Formula & Space group & Theory & Lowest ω_opt(Γ) (< 0 if imaginary) [cm^-1] \\
\hline
W2MoPt & P4/mmm & SOGGA & 132.0 \\